[r²SCAN+DMFT at 600 K with a fixed double counting] SrMn2GaAs3 in R3m, double counting: fixed, bands: r2scan, kelvin: 600 (remark: with mostly assumed scattering): paramagnet's power factor at 600 K by DMFT = 0.6 μW/(cm K²), paramagnet's electronic thermal conductivity at 600 K by DMFT = 1.5 W/(m K)